DFT results

Pt5Pr (No. 191)
functional: r²SCAN
compression modulus: 199 GPa

PbZnTe2 (P4/mmm)
functional: SOGGA
compression modulus: 51 GPa

Ni7AlP2 (I4/mmm)
functional: r²SCAN
compression modulus: 203 GPa

rock-salt GaP (Fm-3m)
functional: PET-MAD-S 1.6 (machine-learned potential)
compression modulus: 98 GPa
experiment: GaP (zincblende, F-43m): bulk modulus 90 GPa (300 K)

Pd3Mg2Y3 (No. 193)
functional: r²SCAN
compression modulus: 65 GPa

Pd (Fm-3m)
functional: EAM (force field)
compression modulus: 195 GPa
experiment: bulk modulus 195 GPa (fcc, 0 K)

BeKP (No. 62)
functional: r²SCAN
compression modulus: 30 GPa

ilmenite-type MnZnO3
functional: r2SCAN+U
compression modulus: 192 GPa

Co2CaAs2 (No. 139)
functional: r²SCAN
compression modulus: 92 GPa

Ta3WB4 (Amm2)
functional: r²SCAN
compression modulus: 315 GPa

Zn4Cu3Mn (No. 123)
functional: MACE-MPA-0 (machine-learned potential)
compression modulus: 104 GPa

NpN2 (No. 225)
functional: PBEsol
compression modulus: 265 GPa

Ga4Mg2Ca (No. 15)
functional: r²SCAN
compression modulus: 53 GPa

NdCr2B6 (Immm)
functional: r²SCAN
compression modulus: 203 GPa

BaK2Te2 (No. 164)
functional: r2SCAN+rVV10
compression modulus: 21 GPa

Ir2SrSi2 (No. 139)
functional: r²SCAN
compression modulus: 115 GPa